| Crystal | Space group | Functional | Result |
|---|---|---|---|
| HfZrCo2Ir2Zn2 | P-4m2 | r²SCAN | Vzz(Hf) -1.15 ×10²¹ V/m²; Hf quadrupolar coupling magnitude 93.4 MHz; highest-frequency Hf NQR line 19.8 MHz; Vzz(Zr) -0.53 ×10²¹ V/m²; EFG asymmetry parameter η at the Zr site 0.26 |
| BaSr5Pt3 | P2/m | r²SCAN | Vzz(Ba) -4.31 ×10²¹ V/m²; EFG asymmetry parameter η at the Ba site 0.98; Ba quadrupolar coupling magnitude 24.6 MHz; highest-frequency Ba NQR line 14.1 MHz |
| MgFeGe2 | Cmcm | r²SCAN | Vzz(Mg) -2.05 ×10²¹ V/m²; EFG asymmetry parameter η at the Mg site 0.68; Mg quadrupolar coupling magnitude 9.84 MHz; highest-frequency Mg NQR line 2.75 MHz; Vzz(Fe) 4.82 ×10²¹ V/m²; EFG asymmetry parameter η at the Fe site 0.02 |
| Hf3Co2 | Immm | r²SCAN | Vzz(Co) -1.64 ×10²¹ V/m²; EFG asymmetry parameter η at the Co site 0.88; Co quadrupolar coupling magnitude 16.6 MHz; highest-frequency Co NQR line 3.27 MHz |
| CrPd6Cu | P4/mmm | r²SCAN | Vzz(Cr) 1.20 ×10²¹ V/m²; EFG asymmetry parameter η at the Cr site 0.00; Cr quadrupolar coupling magnitude 4.35 MHz; highest-frequency Cr NQR line 2.18 MHz; Vzz(Cu) 0.27 ×10²¹ V/m²; EFG asymmetry parameter η at the Cu site 0.00 |
| C9H5Cl3N2O | P21/c | r2SCAN+rVV10 | Vzz(O) 16.5 ×10²¹ V/m²; EFG asymmetry parameter η at the O site 0.21; O quadrupolar coupling magnitude 10.2 MHz; highest-frequency O NQR line 3.04 MHz |
| KLiTlI3 | P21/m | r2SCAN+rVV10 | Vzz(K) 0.91 ×10²¹ V/m²; EFG asymmetry parameter η at the K site 0.33; K quadrupolar coupling magnitude 1.33 MHz; highest-frequency K NQR line 0.675 MHz; Vzz(Li) -0.038 ×10²¹ V/m²; EFG asymmetry parameter η at the Li site 0.70 |
| La2CuPN | P21/m | r²SCAN | Vzz(Cu) 10.7 ×10²¹ V/m²; EFG asymmetry parameter η at the Cu site 0.28; Cu quadrupolar coupling magnitude 57.0 MHz; highest-frequency Cu NQR line 28.9 MHz; Vzz(P) -1.97 ×10²¹ V/m²; EFG asymmetry parameter η at the P site 0.20 |
| Ca2Pd15Ag2 | R-3m | r²SCAN | Vzz(Ca) 1.70 ×10²¹ V/m²; EFG asymmetry parameter η at the Ca site 0.00; Ca quadrupolar coupling magnitude 1.68 MHz; highest-frequency Ca NQR line 0.360 MHz; Vzz(Ag) 5.58 ×10²¹ V/m²; EFG asymmetry parameter η at the Ag site 0.00 |
| quadruple perovskite CeCu3Mn4O12 | - | r2SCAN+U | Vzz(Ce) 0.00 ×10²¹ V/m²; Vzz(Cu) -5.82 ×10²¹ V/m²; EFG asymmetry parameter η at the Cu site 0.41; Cu quadrupolar coupling magnitude 31.0 MHz; highest-frequency Cu NQR line 15.9 MHz; Vzz(Mn) -0.99 ×10²¹ V/m² |
| CaMgAu4 | C2/m | r²SCAN | Vzz(Ca) -0.80 ×10²¹ V/m²; EFG asymmetry parameter η at the Ca site 0.13; Ca quadrupolar coupling magnitude 0.792 MHz; highest-frequency Ca NQR line 0.169 MHz; Vzz(Mg) 0.14 ×10²¹ V/m²; EFG asymmetry parameter η at the Mg site 0.76 |
| Ba4As2S | Fd-3m | r2SCAN+rVV10 | Vzz(Ba) -9.27 ×10²¹ V/m²; EFG asymmetry parameter η at the Ba site 0.00; Ba quadrupolar coupling magnitude 52.9 MHz; highest-frequency Ba NQR line 26.5 MHz; Vzz(As) -6.00 ×10²¹ V/m²; EFG asymmetry parameter η at the As site 0.00 |
| TlMnRuO6 | P312 | r²SCAN | Vzz(Tl) -4.39 ×10²¹ V/m²; EFG asymmetry parameter η at the Tl site 0.36; Vzz(Mn) 0.89 ×10²¹ V/m²; EFG asymmetry parameter η at the Mn site 0.12; Mn quadrupolar coupling magnitude 7.12 MHz; highest-frequency Mn NQR line 2.13 MHz |
| CsAgIn2Cl8 | R-3 | r2SCAN+rVV10 | Vzz(Cs) -1.40 ×10²¹ V/m²; EFG asymmetry parameter η at the Cs site 0.00; Cs quadrupolar coupling magnitude 0.116 MHz; highest-frequency Cs NQR line 0.025 MHz; Vzz(Ag) -0.34 ×10²¹ V/m²; EFG asymmetry parameter η at the Ag site 0.00 |
| TlMoO2(PO4) | Fddd | r²SCAN | Vzz(P) 2.71 ×10²¹ V/m²; EFG asymmetry parameter η at the P site 0.83 |
| ZrTi3Mo2 | P4/mmm | r²SCAN | Vzz(Zr) -8.52 ×10²¹ V/m²; EFG asymmetry parameter η at the Zr site 0.00; Zr quadrupolar coupling magnitude 36.3 MHz; highest-frequency Zr NQR line 10.9 MHz; Vzz(Mo) 5.29 ×10²¹ V/m²; EFG asymmetry parameter η at the Mo site 0.00 |